DFT results

| Formula | Space group | Case | Functional | Remark | Result |
|---|---|---|---|---|---|
| Y3AlN | Pm-3m | - | DFT (r2SCAN) | - | shear modulus 72 GPa; Young's modulus 172 GPa |
| GaAlSnTe | Cc | - | r2SCAN+rVV10 | - | lattice thermal conductivity in its best direction at 300 K by the Boltzmann equation in r2SCAN 9.47 W/(m K) |
| orthorhombic CaCu₆Ga₆ | Immm, No. 71 | - | DFT (r2SCAN) | - | absorption of a small sphere in water (400 to 700 nm) 12 μm²/μm³; absorption of a small sphere in water (700 to 1350 nm) 3.4 μm²/μm³ |
| orthorhombic Hf₃CSb | Cmcm, No. 63 | - | DFT (r2SCAN) | - | reflectance (450 nm) 39 %; reflectance (550 nm) 45 %; reflectance (633 nm) 50 %; reflectance (650 nm) 51 % |
| amorphous InSnOx (In:Sn = 77:23) | - | - | r2SCAN+rVV10 | a learned potential made the glass | electronic dielectric constant 4.46; static dielectric constant 15.9 |
| monoclinic CaYBiSe₄ | P2/m, No. 10 | - | hybrid DFT (HSE06) | - | theoretical band gap 1.7 eV |
| triclinic RbBi₂Br₇ | P1̄, No. 2 | (110) facet, 12.7 Å thick film | DFT-PBEsol | - | surface ionization energy 5.7 eV |
| perovskite sodium zinc fluoride | - | - | DFT (r2SCAN) | - | static permittivity 9 |